Values from experiment

composition & method & Sommerfeld coefficient [×10⁻⁴ k_B/K per atom] \\
\hline
Al63Cu25Fe12 (icosahedral quasicrystal, Mackay-type) & experiment & 0.352 \\
Cd85Yb15 (icosahedral quasicrystal (Tsai-type)) & experiment & 9 \\
Al63.5Cu24.5Fe12 (icosahedral quasicrystal) & experiment & 0.37 \\
Pd77.5Si16.5Cu6 (amorphous, metallic glass, linear term between 0.2 and 1 K) & experiment & 1.55 \\
Al55.0Li35.8Cu9.2 (icosahedral quasicrystal) & experiment & 0.382 \\
Ni74.75Al25.25 (Pm-3m, Cu3Au type, zero field, fit with T^2 ln T spin-fluctuation term) & experiment & 10.01 \\
Hf11Nb22Ta23Ti11V22Zr11 (Im-3m) & experiment & 9.5 \\
Mo46.8Ru31.2B22 (amorphous, metallic glass) & experiment & 2.5 \\